Calculated properties

| formula | symmetry | case | method | remark | result |
|---|---|---|---|---|---|
| amorphous Si64N36 at 2.738 g/cm³ | - | - | r2SCAN with HSE06's shift | a learned potential made the glass; this method failed a lab check: refractive index | refractive index at 633 nm 3.057 |
| MnCo4Ga5(0 0 1) surface | P4/mmm, tetragonal | outermost layer half a plane of Mn, subsurface Ga | DFT-r2SCAN | - | moment within spheres of topmost atoms (Mn) 4.05 μB; moment within spheres of topmost atoms (Co) 0.77 μB |